LDA+U predicts that Cd2Mg4S5Se in R3m, rhombohedral has a mean electron effective mass of 0.20 m_e.
r2SCAN predicts that Zn2PdO4 (zinc palladium oxide) in P4_122, tetragonal has a mean electron effective mass of 1.30 m_e.
r²SCAN+rVV10 gives C3H4F3NO in P21/c a mean electron effective mass of 5.80 m_e.
r2SCAN gives Ag2TiF6 (silver titanium fluoride) in P-31m, trigonal a mean electron effective mass of 9.50 m_e.
r²SCAN+rVV10 gives LiAg2SbSe4 in I-4 a mean electron effective mass of 0.17 m_e.
r²SCAN+rVV10 predicts that CsNpSnSe3 (cesium neptunium tin selenide) in P2_1/m, monoclinic has a mean electron effective mass of 0.44 m_e.
r2SCAN predicts that Li16Ta2ON8 in R-3 has a mean electron effective mass of 0.84 m_e.
r2SCAN gives Na2PbF2I4 in I4/mmm, tetragonal a mean electron effective mass of 0.29 m_e.